At the DFT (LDA) level, ordered Mg<sub>0.4</sub>Cd<sub>0.2</sub>Hg<sub>0.4</sub>Te [No. 119] (+1.5% biaxial strain parallel to (110)) shows a calculated minimum vertical band gap of 0.422 eV. According to phonons alone in r2SCAN, at 300 K, Rh<sub>3</sub>In [No. 194] has a r2SCAN electron mean free path at 300 K of 7.7 nm. At the DFT-PBE level, DyPd2In [Fm-3m] shows a ρ<sub>calc</sub> of 10.37 g/cm^3, an energy relative to the most stable decomposition products of -20 meV atom⁻¹ and a density of states at the Fermi level of 0.52 per eV per atom. According to r2SCAN+rVV10, NiMn2P3O9F3 [Cmc21] has a ρ<sub>calc</sub> of 3.66 g/cm^3, an energy relative to the most stable decomposition products of 18 meV atom⁻¹ and a cohesive energy per atom of 5.19 eV atom⁻¹. According to r2SCAN+rVV10, Na<sub>2</sub>LiBaH<sub>4</sub>F [No. 140] has a formation energy of -1.0 eV atom⁻¹. According to DFT-PBE, 3R-CuScO<sub>2</sub> has an effective mass of electrons of 0.70 mₑ. At the DFT-HSE06 level, CsCaBi [No. 194] shows a calculated E<sub>gap</sub> of 0.6 eV. According to r2SCAN+rVV10, Ca2H3 [P-3m1] has a formation energy of -0.6 eV atom⁻¹. At the r2SCAN+rVV10 level, PbU2O4Cl4 [P21/m] shows a mean atomic volume of 22 Å^3/atom. According to r2SCAN+rVV10, LaCl9 [P3] has a ρ<sub>calc</sub> of 2.54 g/cm^3 and a cohesive energy per atom of 2.80 eV atom⁻¹. According to DFT-r2SCAN, Ta<sub>2</sub>W [No. 139] (spin polarisation off) has a ρ<sub>calc</sub> of 17.49 g/cm^3 and a density of states at the Fermi level of 0.883 per eV per atom. At the r2SCAN+rVV10 level, TlP<sub>6</sub>I [No. 5] shows a formation energy of -0.1 eV atom⁻¹. According to SCAN, ScGaAlN<sub>3</sub> [No. 107] ([110], [001] shear strain component = +1.5%) has a calculated minimum vertical band gap of 1.227 eV. At the DFT-r2SCAN level, ThIrC [No. 131] shows a calculated E<sub>gap</sub> of 0.0 eV. At the DFT-PBE level, Y<sub>6</sub>Ir<sub>2</sub>Al [No. 71] shows a ρ<sub>calc</sub> of 6.75 g/cm^3, an energy relative to the most stable decomposition products of 20 meV atom⁻¹, a cohesive energy per atom of 5.39 eV atom⁻¹ and a density of states at the Fermi level of 0.82 per eV per atom. According to DFT-r2SCAN, FeCoGaGe [No. 216] has a largest atomic magnetic moment of 1.73 μB, a μ_0M_s of 0.00 T, an abs((N_↑ − N_↓)/(N_↑ + N_↓)) at E<sub>F</sub> of 0.0 % and an E(lowest non-FM order) − E(FM) of -186 meV per magnetic atom. At the DFT (LDA) level, an isolated sheet of WS<sub>2</sub> (two monolayers stacked with a 180° twist, sulfur above sulfur) shows an interlayer binding energy of the bilayer of 0.082 J/m². At the evGW0 from r2SCAN level, LiAgMgS2 [P3m1] shows a lowest direct quasiparticle bandgap at the evGW₀ level of 3.04 eV. According to r2SCAN+D4, C6H2O2Cl2 [P21/c] has a magnetic moment per atom of 0.0 μB/atom. At the PET-MAD-S 1.6 (machine-learned potential) level, RuAl<sub>6</sub> [No. 148] shows a bulk modulus B<sub>0</sub> of 119 GPa. At the r2SCAN+rVV10 level, Sr<sub>3</sub>H<sub>3</sub>I<sub>2</sub>Br [No. 25] shows a bulk modulus B<sub>0</sub> of 29 GPa. At the DFT-PBE level, Al<sub>4</sub>B<sub>4</sub>P<sub>5</sub>As<sub>3</sub> [No. 156] shows a formation energy of -0.1 eV atom⁻¹. According to DFT-HSE06, K2NaZn3P3 [P-62m] has a calculated smallest direct band-gap energy E<sub>g</sub>,dir of 1.66 eV. At the r2SCAN+rVV10 level, B<sub>2</sub>SeS<sub>2</sub> [No. 155] shows a formation energy of -0.3 eV atom⁻¹.